DFT results

Formula  Space group  Functional  Result
Ti3Mo2S2  I4/mmm  r²SCAN  cell volume V 228.9 Å³; number of atoms in the cell 14; volume per atom 16.35 Å³
LaCu3Rh4O12  Im-3  r²SCAN  conventional cell volume (Z = 2) 413.2 Å³
LiYGe  P-62m  r²SCAN  volume of the conventional unit cell (Z = 3) 184.1 Å³; volume per atom 20.46 Å³
TaNbPt2Pd8  C2/m  GGA-PBEsol  volume of the conventional unit cell 359.0 Å³; number of formula units Z 2